Computed values

We ran r2SCAN meta-GGA on KOCN [No. 160] and found that its magnetic moment per formula unit is 0.00 μB.
When Fe4NiGa2 [No. 12] is calculated with r2SCAN meta-GGA (remark: another spin order may be lower), the magnetic moment is 10.07 μB per formula unit.
When SrRuO3 [No. 74] is calculated with revPBE, the net magnetic moment per formula unit is 1.90 μB.
We ran mBEEF on Ni3Cu [No. 123] (remark: other calculations of this phase find no net moment) and found that its magnetic moment per formula unit is 1.93 μB.
When CaCu3Tc4O12 [Im-3] is calculated with r2SCAN+U (remark: the magnetic order is undecided), the magnetic moment per formula unit is 0.00 μB.
When ThNiAs2 [P4/nmm] is calculated with r2SCAN meta-GGA (remark: the magnetic order is undecided), the net magnetic moment per formula unit is 0.26 μB.
We ran r2SCAN+U on Y2CuPdO6 [No. 14] and found that its magnetic moment is 1.0 μB per formula unit.
We ran rev-vdW-DF2 on Cs2Li2As [No. 166] and found that its magnetic moment is 0.00 μB per formula unit.
When Sr6CuRu2O12 [No. 12] is calculated with r2SCAN meta-GGA, the net magnetic moment is 0.00 μB/formula unit.
We ran r2SCAN meta-GGA on BiSc2SbO6 [No. 146] and found that its magnetic moment per formula unit is 0.00 μB.
We ran GGA-PBEsol on IrNi3Ag4 [R3m] (remark: another spin order may be lower) and found that its magnetic moment is 1.37 μB/formula unit.
We ran HSE06 hybrid DFT on CaMg2Ga2N4 [No. 84] and found that its total magnetic moment is 0.00 μB per formula unit.
When chalcopyrite CuGaSe2 [I-42d] is calculated with HSE06 hybrid DFT, the net moment is 0.00 μB/formula unit.
When ZrAsTe [No. 71] is calculated with r2SCAN meta-GGA, the magnetic moment is 0.00 μB per formula unit.
When Pt5ZnP [P4/mmm] is calculated with r2SCAN meta-GGA, the magnetic moment per formula unit is 0.00 μB.
We ran r2SCAN meta-GGA on CuBeGaSe3 [No. 122] and found that its net moment is 0.00 μB per formula unit.
When demicheleite-(Br) (BiSBr) is calculated with r2SCAN+D4, the magnetic moment is 0.00 μB/formula unit.
When CuV(PO4)2 [No. 11] is calculated with r2SCAN+U+rVV10 (remark: the magnetic order is undecided), the net magnetic moment per formula unit is 0.00 μB.
We ran r2SCAN meta-GGA on Hf3FeCo2 [No. 164] (remark: another spin order may be lower) and found that its total magnetic moment is 2.09 μB/formula unit.
When LiBeN [No. 57] is calculated with rev-vdW-DF2, the magnetic moment is 0.00 μB/formula unit.
When Cu2MnGeS4 [No. 121] is calculated with SCAN (remark: other calculations of this phase find no net moment), the total magnetic moment per formula unit is 5.00 μB.
We ran HSE06 hybrid DFT on TlF3 [No. 176] and found that its total magnetic moment is 0.00 μB/formula unit.
We ran r2SCAN meta-GGA on Sm2O2S [P-3m1] (remark: 4f moments left out) and found that its magnetic moment is 0.00 μB per formula unit.
We ran r2SCAN+rVV10 on GdSiTe3 [No. 148] and found that its net moment is 0.00 μB per formula unit.
When TiW2O [No. 129] is calculated with r2SCAN+rVV10, the net moment is 0.00 μB per formula unit.
We ran DFT-LDA on Y2AlFeI2 [Cm] (remark: another spin order may be lower) and found that its net magnetic moment is 0.52 μB/formula unit.
When ScTiPt2 [No. 139] is calculated with r2SCAN meta-GGA, the net moment per formula unit is 0.00 μB.
When N2O3 [No. 19] is calculated with HSE06+D3, the total magnetic moment is 0.00 μB per formula unit.
We ran r2SCAN+rVV10 on Na3VSe3S [R3c] and found that its total spin moment is 0.00 μB/formula unit.
We ran r2SCAN meta-GGA on Cs3SrTlPb3 [No. 11] and found that its net magnetic moment per formula unit is 0.00 μB.
When AgCdVO4 [No. 62] is calculated with r2SCAN+rVV10, the total magnetic moment is 0.00 μB per formula unit.
When Sc3Au5 [No. 123] is calculated with r2SCAN meta-GGA, the net moment per formula unit is 0.00 μB.